Simulation summary

MgO3Zn2 [P-3m1]; SevenNet-0+D3(BJ) (machine-learned potential); volume of the unit cell: 58.45 Å³; number of formula units Z: 1
Magnéli phase purple tungsten oxide; PBE; volume of the unit cell (Z = 1): 903.8 Å³
Co2N2Nb [C2/m]; r2SCAN+rVV10; volume of the unit cell (30 atoms): 310.5 Å³
Ba2Zn3InGe4 [P-4m2]; r²SCAN; volume of the unit cell (Z = 1): 228.0 Å³
Ge2IrNp2Zn [Pmc21]; r²SCAN; volume of the unit cell (Z = 2): 244.9 Å³; volume per atom: 20.41 Å³
Ag2Si [Immm]; r²SCAN; volume of the unit cell: 99.51 Å³; number of formula units Z: 2
Be2F8K2Pb [R-3m]; r²SCAN; volume of the unit cell (hexagonal axes, 39 atoms): 517.1 Å³; volume per atom: 13.26 Å³
Sc3IrRhPb [I4/mmm]; PBEsol; volume of the unit cell (Z = 4): 452.8 Å³; volume per atom: 18.87 Å³
As2CdK4 [R-3m]; HISS; volume of the unit cell (hexagonal axes): 816.4 Å³; number of formula units Z: 3
Au4Ga3Bi3 [P3m1]; MACE-MPA-0 (machine-learned potential); volume of the unit cell (Z = 1): 241.7 Å³; volume per atom: 24.17 Å³
AuBiPb [P3m1]; r²SCAN; volume of the unit cell: 88.56 Å³; number of atoms in the cell: 3; volume per atom: 29.52 Å³
GaN3Sc2 [Immm]; PBE; volume of the unit cell (Z = 2): 132.3 Å³; volume per atom: 11.03 Å³
LaMg2Ge2 [I4/mmm]; r²SCAN; volume of the unit cell: 224.2 Å³; number of formula units Z: 2
ordered Sn0.2Ge0.8Se [Immm]; SOGGA11; volume of the unit cell (20 atoms): 434.7 Å³
ordered TiSi0.5Ge1.5 [C2]; PET-OMAD-S (machine-learned potential); volume of the unit cell (12 atoms): 180.6 Å³
CaGd2InS [P4/mmm]; BLYP+U (remark: not the ground state); volume of the unit cell: 152.5 Å³; number of atoms in the cell: 5
β-magnesium molybdate; r2SCAN+rVV10; volume of the unit cell (48 atoms): 635.0 Å³
MoN2W [Pmm2]; PBEsol; volume of the unit cell: 39.95 Å³; number of formula units Z: 1; volume per atom: 9.987 Å³
AlAu2Ti [P4/mmm]; PBEsol; volume of the unit cell (Z = 1): 64.76 Å³; volume per atom: 16.19 Å³
InGa4As3Bi2 [R3m]; PBEsol; volume of the unit cell (hexagonal axes): 818.9 Å³; number of formula units Z: 3
body-centered tetragonal zinc monoxide; PET-OMAD-S (machine-learned potential); volume of the unit cell: 98.79 Å³; number of formula units Z: 4
Ag2ScZn3 [P6/mmm]; HSE06; volume of the unit cell: 104.6 Å³; number of atoms in the cell: 6; volume per atom: 17.44 Å³
FeO2Zn [P-4m2]; PBE0; volume of the unit cell (4 atoms): 48.52 Å³; volume per atom: 12.13 Å³
AlHf2O6Rb [P4/mmm]; r²SCAN; volume of the unit cell (Z = 1): 142.0 Å³